First-principles data

[GGA-PBEsol] orthorhombic Nb3Ni2Ta (space group Amm2, orthorhombic): longitudinal speed of sound in a polycrystal = 5.263 km/s, transverse speed of sound in a polycrystal = 2.520 km/s, elastic Debye temperature = 341.4 K
[r²SCAN] La2Pt3Zn4In (space group P-4m2): interband ε2 (0.5 eV) = 79, interband ε2 (0.75 eV) = 47, interband ε2 (1 eV) = 36, interband ε2 (1.25 eV) = 27, interband ε2 (1.5 eV) = 20, interband ε2 (2 eV) = 13
[PBEsol, with independent particles] tetragonal OScTi (space group P4/nmm, tetragonal), gap: HSE06, wavelength: 365, period: 100, width: 30, height: 150: film's refractive index n at 365 nm = 2.27, film's extinction coefficient k at 365 nm = 2.08
[r²SCAN] rhombohedral CS4Sc8Se3 (space group R-3m, rhombohedral): permittivity at 633 nm (ε1) = -1.1, permittivity at 633 nm (ε2) = 5.1
[HSE06] monoclinic CdNpO8Te2 (space group C2/m, monoclinic): calculated least direct gap = 3.50 eV
[r2SCAN with HSE06 band edges] Sr3Be/amorphous Al2O3 (remark: a learned potential made the glass; doubtful): hole barrier = 5.169 eV
[HSE06] monoclinic Ge2O6Ti (space group C2/c, monoclinic), (100) surface, O termination above Ti, from the bulk band edges: surface ionization energy = 9.33 eV
[r²SCAN] Sc6AuIn5 (space group Cmmm): log moment slope with log volume = 0.99, hydrostatic bulk modulus = 76.8 GPa
[GGA-PBEsol] tetragonal La2Pt5Si2 (space group P4/mmm, tetragonal): formation energy = -1.02 eV/atom
[GGA-PBEsol] hexagonal Na3P2SbSr3 (space group P-62m, hexagonal): hole mass (harmonic mean over directions) = 0.353 m_e, shear modulus (Hill average) = 28.08 GPa, Young's modulus (Hill average) = 67.22 GPa, elastic constant C11 = 68.98 GPa, elastic constant C12 = 16.70 GPa
[r²SCAN] tetragonal GePd3Pt4 (space group I4/mmm, tetragonal): resistivity times mean free path along worst axis = 22.5 ×10⁻¹⁶ Ω m²
[r2SCAN+rVV10] orthorhombic AlBaBi2 (space group Cmcm, orthorhombic): permittivity at 633 nm (ε1) = 8.3, permittivity at 633 nm (ε2) = 17
[r²SCAN] cubic BaF6Rb (space group Pm-3, cubic): nearest neighbours (F–F) = 1.96 Å, nearest neighbours (Ba–F) = 2.75 Å, nearest neighbours (Rb–F) = 3.02 Å
[r²SCAN] cubic BaKPb4 (space group F-43m, cubic): reflectance (450 nm) = 49 %, reflectance (550 nm) = 67 %, reflectance (633 nm) = 78 %, reflectance (650 nm) = 80 %
[r²SCAN] Ti2W4Al3C3 (space group C2/c): plasma frequency = 3.14 eV, rms Fermi velocity = 3.45 ×10⁵ m/s, resistivity times mean free path = 18.5 ×10⁻¹⁶ Ω m², lowest plasma frequency = 2.08 eV, highest plasma frequency = 3.70 eV, resistivity times mean free path along best axis = 14.1 ×10⁻¹⁶ Ω m²
[r2SCAN shifted to the HSE06 gap] trigonal Fr3O8RbTe2 (space group P-3m1, trigonal): refractive index at 589 nm (across c) = 1.70, refractive index at 589 nm (along c) = 1.74
[GGA-PBEsol] hexagonal B2Fe3Pu (space group P6/mmm, hexagonal) (remark: doubtful): lattice constant a = 5.101 Å, lattice constant c = 2.781 Å
[r²SCAN] K4GdNp3O12 (space group Im-3m): electron density of states mass = 6.5 m_e, effective density of conduction states at 300 K = 4.2e+20 per cm³, distance to the next conduction band of its spin = 0.00 eV, hole mass = 10 m_e, hole density of states mass = 6.9 m_e, effective density of valence states at 300 K = 4.5e+20 per cm³
[r²SCAN] tetragonal In3Zr2 (space group P4/m, tetragonal): mean Bader charge (Zr) = 0.98 e, mean Bader charge (In) = -0.66 e
[AM05] tetragonal Ba4Mg3Zn (space group P4/mmm, tetragonal): density of states within about 0.2 eV of the Fermi level = 0.830 states/eV per atom
[the Bethe-Salpeter equation for an X-ray absorption spectrum (on r2SCAN's bands)] monoclinic La2O6S (space group C2/c, monoclinic) (remark: at one of O's 3 sites): cross-section at the first peak of the O K edge by the Bethe-Salpeter equation = 2.38 Mb
[r²SCAN] orthorhombic BaCuGe2SiSr (space group Fmmm, orthorhombic): states at the Fermi level = 0.15 per eV per atom
[r2SCAN+rVV10] C6H3Li2N3O7 (space group P21): formation energy = -0.74 eV/atom
[r²SCAN] tetragonal AlGaS4Zn (space group I-4, tetragonal), at 0.5 GPa: hole mass (harmonic mean over directions) = 0.556 m_e
[r²SCAN] NaV2O6H (space group C2/c): distance to the next valence band = 0.00 eV
[HSE06] rutile TiO2 (space group P42/mnm), Nb on Ti's site next to interstitial H (remark: sensitive to the host's soft mode): binding energy (positive if they attract) (Nb_Ti(+1) + H_i(+1) → Nb_Ti–H_i(+2)) = 0.00 eV, binding energy (positive if they attract) (Nb_Ti(0) + H_i(0) → Nb_Ti–H_i(0)) = -0.01 eV
[HISS] TaNbAs2O10 (space group Amm2): lowest optical phonon at the zone centre (negative if imaginary) = 71.38 cm⁻¹
[HSEsol] CaMg2Bi2 (space group Fmmm) (remark: doubtful: the gap is so narrow that the bands may be crossed or inverted): calculated band gap = 0.14 eV
[SevenNet-0 (machine-learned potential)] trigonal Si2Sn (space group P3m1, trigonal): volume = 24.8 Å³/atom
[PBE0] wurtzite AlN, Al vacancy paired with a Ca substitutional on Al (remark: Ca_Al–v_Al(+2) can rearrange into a lower defect; the host may rearrange around Ca_Al–v_Al(+2); Ca_Al–v_Al can rearrange into a lower defect; v_Al can rearrange into a lower defect): binding energy (positive if they attract) (Ca_Al(+1) + v_Al(+1) → Ca_Al–v_Al(+2)) = 2.06 eV
[r²SCAN] tetragonal CaGa9Sc2 (space group P4/mmm, tetragonal): plasma frequency = 6.13 eV, rms Fermi velocity = 7.95 ×10⁵ m/s, resistivity times mean free path = 11.3 ×10⁻¹⁶ Ω m², lowest plasma frequency = 6.11 eV, highest plasma frequency = 6.18 eV, resistivity times mean free path along best axis = 11.3 ×10⁻¹⁶ Ω m²
[PET-MAD-S 1.6+D3(BJ) (machine-learned potential)] alpha-F2Kr: volume = 20.0 Å³/atom